We ran PBEsol+D3(BJ) on rhombohedral LiZnSeH in R-3m and found that its unit cell volume (hexagonal axes) is 352.0 Å³ and its number of formula units Z is 6.

When rhombohedral Al53SbN54 in R3 is calculated with r²SCAN, the cell volume V (hexagonal axes) is 3408 Å³ and the number of atoms in the cell is 324.

We ran MS2 on trigonal Cd3SeTe2 in P-3m1 and found that its unit cell volume (6 atoms) is 152.7 Å³.

We ran r²SCAN on monoclinic lanthanum cobalt germanide (La2Co2Ge) in C2/c and found that its unit cell volume (Z = 4) is 410.2 Å³.